Calculated properties

* intermetallic CaPdZn3 (Cmcm, No. 63): DFT (r2SCAN) CIELAB lightness L* 87, a* coordinate in CIELAB color space -1, CIELAB b* (+ yellow, − blue) 11, C*ab 11
* potassium hafnium telluride KHf2Te4 (C2/m, No. 12): r2SCAN+rVV10 mean net atomic charge of K from Bader analysis 0.80 e, mean net atomic charge of Hf from Bader analysis 1.76 e, mean net atomic charge of Te from Bader analysis -1.08 e
* YSrIO6 (P-31c, No. 163): r2SCAN shifted to the HSE06 gap index of refraction at 589 nm for light polarized perpendicular to the c-axis 1.82, refractive index nc at 589 nm 1.75
* Pd(111)/ThO2(111) stack: r2SCAN+rVV10 (remark: this method failed a lab check: a work of adhesion's change between two substrates) W_sep 1.28 J m⁻², min(W_sep, 2γ_metal) 1.28 J m⁻², contact angle 109 degrees